ζ-dimanganese nitride | r2SCAN | compression modulus 112 GPa